Simulation summary

We ran PBEsol+DMFT on Ti₃Co₅Al₂ (space group P4/mmm) and found that its electronic heat capacity coefficient γ is 43.02 mJ/(mol K²).
We ran PBEsol+DMFT on TiMnCoSn (space group F4̄3m) and found that its electronic heat capacity coefficient γ is 1.500 mJ/(mol K²).
We ran PBEsol+DMFT on VPt (space group P4/mmm) (-2% strain applied along the [001] axis) and found that its electronic heat capacity coefficient γ is 4.406 mJ/(mol K²).
When PbTiH4 (space group R-3m) is calculated with PBEsol+DMFT, the electronic heat capacity coefficient γ is 4.536 mJ/(mol K²).
We ran PBEsol+DMFT on TiTlBr₆ (space group R3̄) and found that its electronic heat capacity coefficient γ is 9.240 mJ/(mol K²).
We ran PBEsol+DMFT on MnFe₅Co₆ (space group Cmmm) and found that its electronic heat capacity coefficient γ is 146.0 mJ/(mol K²).
We ran PBEsol+DMFT on the (112̄0) surface plane of Be₆NiZn (space group R3̄m) (7.3 Å thick film) and found that its electronic heat capacity coefficient γ is 5.640 mJ/(mol K²).
We ran PBEsol+DMFT on BaRhSbF (space group P4/nmm) and found that its electronic heat capacity coefficient γ is 4.464 mJ/(mol K²).